Calculated properties

crystal	space group	functional	result
NiCu2	I4/mmm	optPBE-vdW	unit cell volume 70.10 Å³; number of formula units Z 2
MgY2	P4/mmm	DFT (PBEsol)	unit cell volume (Z = 2) 168.7 Å³
Ba3YInSb4	P-43n	r2SCAN meta-GGA	cell volume V (72 atoms) 2751 Å³
BaMg2Ag4	I4/mmm	DFT (PBEsol)	cell volume V 301.4 Å³; number of atoms in the cell 14; volume per atom 21.53 Å³
Ag2NbSbO6	C2	r2SCAN meta-GGA	conventional cell volume (Z = 2) 317.2 Å³; volume per atom 15.86 Å³
Th2Cu7Ga3	P2/m	r2SCAN meta-GGA	conventional cell volume 191.5 Å³; number of atoms in the cell 12
La2ScInO6	P21/c	DFT (PBE)	unit cell volume 280.5 Å³; number of formula units Z 2
LaTaN2O	P21/m	DFT (PBEsol)	conventional cell volume 172.4 Å³; number of atoms in the cell 10
AgPS3	C2/m	r2SCAN+rVV10	cell volume 419.8 Å³; number of formula units Z 4; volume per atom 20.99 Å³
Sm2(CN2)3	C2/m	r2SCAN meta-GGA	cell volume (Z = 2) 298.8 Å³
Pt4Ni3PdGe4	I-42m	PET-OMat-S (machine-learned potential)	volume of the unit cell 346.1 Å³; number of atoms in the cell 24
Na3MgIn3Cl8	R-3m	r2SCAN+rVV10	volume of the unit cell (hexagonal axes) 1206 Å³; number of formula units Z 3